Simulation summary

Zr3CdO (Pm-3m) was studied in r2SCAN, where its magnetic moment equals 0.00 μB per formula unit.
OsSn (P2_13) was studied in r2SCAN, where its magnetic moment equals 0.00 μB per formula unit.
InNbTe2 (P-6m2) was studied in vdW-DF3-opt2, where its magnetic moment equals 0.00 μB per formula unit.
MnFeCo4GaSi (P4/mmm) was studied in r2SCAN, where its magnetic moment equals 10.01 μB per formula unit.
Within AM05, Nb2WVO8 (Cmmm) (remark: not the ground state) is found to have a magnetic moment of 2.17 μB per formula unit.
Within r2SCAN+rVV10, Ce2ZnBi4 (P-4m2) is found to have a magnetic moment of 0.1 μB per formula unit.
Within r2SCAN, Y3SbO6 (I2_13) is found to have a magnetic moment of 0.00 μB per formula unit.
Within HSE06, TbPdIn (P-62m) (remark: other calculations of this phase find no net moment) is found to have a magnetic moment of 6.37 μB per formula unit.